| formula | symmetry | method | remark | magnetic moment [μB/atom] |
|---|---|---|---|---|
| LaVS4 | P-1, No. 2 | r2SCAN+rVV10 | the magnetic order is undecided | 0.2 |
| Sr3CuRhO6 | C2/c | r2SCAN | - | 0.0 |